First-principles data

Within DFT-r2SCAN, RbKAlF₅ (Pmmm, #47) (+4.5% [010]/[100] shear strain) is found to have a wavenumber of the lowest-lying optical phonon at the Brillouin zone centre (negative if imaginary) of 73.93 cm-1, an average high-frequency dielectric constant of 1.838 and a zero-frequency electronic refractive index (directional average) of 1.356.